crystal, space group, functional, result
BC2FMg4N6, "P21/m, monoclinic", r2SCAN+rVV10, unit-cell volume 330.7 Å³; number of formula units Z 2; volume per atom 11.81 Å³
tricadmium diarsenide (Cd3As2), "I41/acd, tetragonal", r2SCAN+rVV10, volume of the unit cell 4080 Å³; number of atoms in the cell 160
IrMgRh6, "Fm-3m, cubic", DFT (PBEsol), cell volume V 438.4 Å³; number of atoms in the cell 32
Ti3NbN4, Pm-3m, r2SCAN meta-GGA, unit cell volume 78.72 Å³; number of formula units Z 1; volume per atom 9.840 Å³